First-principles data

Calculations on Lu2PbO4 (Cmcm) with r²SCAN+rVV10 yield a net magnetic moment μ of 0.00 μB per atom.
Calculations on Ga3As2SCl (R3m) with vdW-DF3-opt2 yield a net magnetic moment μ of 0.00 μB per atom.